DFT results

NbVPt8 (Cmmm) was studied in HSE, where its volume of the conventional unit cell equals 301.7 Å³, its number of formula units Z equals 2 and its volume per atom equals 15.09 Å³. akimotoite (MgSiO₃) was studied in vdW-DF2, where its unit-cell volume (hexagonal axes) equals 279.6 Å³ and its number of atoms in the cell equals 30. SiGeO4 (Cmmm) was studied in GGA-PBE, where its unit cell volume equals 106.4 Å³ and its number of atoms in the cell equals 12. rhombohedral ScBO₃ (R32, No. 155) was studied in GGA-PBE, where its unit-cell volume (hexagonal axes) equals 156.3 Å³, its number of atoms in the cell equals 15 and its volume per atom equals 10.42 Å³. Within r²SCAN, orthorhombic Zn₃STe₂ (Imm2, No. 44) is found to have a volume of the unit cell of 303.4 Å³ and a number of formula units Z of 2. Within r²SCAN, tetragonal Al₂Cu₄La (I4/mmm, No. 139) is found to have a unit cell volume of 219.5 Å³, a number of atoms in the cell of 14 and a volume per atom of 15.68 Å³. Within GGA-PBEsol, Al6GaP4As3 (R3m) is found to have a volume of the conventional unit cell (hexagonal axes, Z = 3) of 899.7 Å³. Within GGA-PBE, tetragonal FeGe₂ (I4/mcm, No. 140) is found to have a cell volume V (Z = 4) of 172.9 Å³ and a volume per atom of 14.41 Å³.